According to DFT-r2SCAN, MgCr₂SnSe₆ (R3) has a Cr spin moment magnitude (with SOC) of 2.94 μ_B and a total spin moment M_spin with spin–orbit coupling (SOC) of 6.00 μB per formula unit.
According to DFT-r2SCAN, CaMgMo₂N₄ (P6₃/mmc) has a bulk modulus B of 247 GPa.
According to DFT-r2SCAN, TmIr₃B₂ (P6/mmm) has an EFG asymmetry (B) of 0.00.
At the DFT-PBEsol level, a HfOs₃B(221) slab (Pm3̄m) shows a surface energy σ of 3.35 J/m^2.
According to r2SCAN+rVV10 with HSE06 band edges, a cubic germanium(100)/hexagonal beryllium oxide (101̄0) heterostructure has a valence band offset ΔEv (positive if lower in BeO) of 4.70 eV and a conduction band offset ΔEc (positive if lower in BeO) of -4.22 eV.
According to DFT-HSE06, Cd₄BeS₅ (I4̄m2) (remark: without LO-TO splitting) has a highest Γ-point phonon frequency of 513 1/cm.
At the DFT-r2SCAN level, Y₂FeC₂ (C2/m) shows a heat of formation of -0.34 eV per atom.
According to DFT-r2SCAN, IrPd₇Pt₄ (P3̄m1) has a closest Ir–Pd contact distance of 2.71 Å, a closest Pd–Pd contact distance of 2.76 Å and a closest Pt–Pt contact distance of 2.76 Å.
At the DFT-HSE06 level, F on S's site in CuPt2S4 (P2/m) (site 2m at 0.25 0 0.76) (remark: further charges may be stable) shows a (+/−) defect level above the top of the valence band of 0.87 eV and a (+/−) defect level below the bottom of the conduction band of 0.03 eV.
At the DFT-r2SCAN level, neutral antisite tungsten on the yttrium sublattice in LiYW₂O₈ (P2/c) (periodic cell with 48 atoms) (remark: doubtful: differences from other cells or methods may come from unequal k-meshes, smearings or other settings) shows a maximum spin magnetic moment on a single atom of 1.379 μ_B.
At the DFT-PBEsol level, LiTaRuSi (F4̄3m) shows a static dielectric constant ε0 of 36.1.
At the DFT-r2SCAN level, InB₃O₆ (P6₃mc) shows an electronic contribution to the dielectric constant from r2SCAN of 2.47.